DFT results

* Al<sub>3</sub>InSbAs<sub>3</sub> (Pm): PET-MAD-S 1.6 (machine-learned potential) cell volume (8 atoms) 206.7 Å³
* CdI2-type manganese(II) iodide: r2SCAN meta-GGA cell volume 106.6 Å³, number of formula units Z 1
* bismuth phosphate (BiPO<sub>4</sub>) (Cmmm): MACE-MPA-0 (machine-learned potential) cell volume (Z = 2) 145.1 Å³
* Sn<sub>4</sub>Rh<sub>4</sub>CaSr (Cmmm): r2SCAN meta-GGA cell volume 443.3 Å³, number of atoms in the cell 20
* SnSb<sub>3</sub> (R-3m): revTPSS cell volume (hexagonal axes, 24 atoms) 696.4 Å³, volume per atom 29.02 Å³
* Ag<sub>3</sub>LiCl<sub>4</sub> (C2/m): DFT (PBE) cell volume 335.8 Å³, number of atoms in the cell 16
* ZnSc<sub>3</sub>C (Cmcm): r2SCAN meta-GGA cell volume 361.0 Å³, number of formula units Z 4, volume per atom 18.05 Å³
* ZnAg<sub>2</sub>SiS<sub>4</sub> (C2): HSE06 hybrid DFT cell volume 337.2 Å³, number of formula units Z 2